Simulation summary

According to r²SCAN+rVV10, Zn(H2PO4)2·2H2O [P21/c, no. 14] has a c_v at 298 K of 0.869 J/g·K.

According to r2SCAN, CFO3RbSr [P-6m2, no. 187] has a c_v at 298 K of 0.513 J/g·K.

According to r2SCAN, KCuO [I4/mmm] has a c_v at 298 K of 0.546 J/g·K.

According to r²SCAN+rVV10, Rb2S3 [Cmc21] has a c_v at 298 K of 0.436 J/g·K.

According to r2SCAN, K2O4SrZn2 [C2/m, no. 12] has a c_v at 298 K of 0.543 J/g·K.

According to r2SCAN, SrGa2As2O7 [R32] has a c_v at 298 K of 0.468 J/g·K.

According to r²SCAN+rVV10, C8H10Br2MnN4O2 [C2/c, no. 15] has a c_v at 298 K of 0.758 J/g·K.

At the r2SCAN level, K6O7Si2 [P21/c, no. 14] shows a c_v at 298 K of 0.732 J/g·K.

At the r2SCAN level, B2CuO6Sr2 [P21/c, no. 14] shows a c_v at 298 K of 0.525 J/g·K.

At the r2SCAN level, MoO3 [P63/m, no. 176] shows a c_v at 298 K of 0.499 J/g·K.

At the r2SCAN level, Al2GaN3 [Cm, no. 8] shows a c_v at 298 K of 0.570 J/g·K.

At the r2SCAN level, KNa2O9P3 [P-1, no. 2] shows a c_v at 298 K of 0.787 J/g·K.

At the r²SCAN+U level, AsMgNi2O6 [P1, no. 1] shows a c_v at 298 K of 0.572 J/g·K.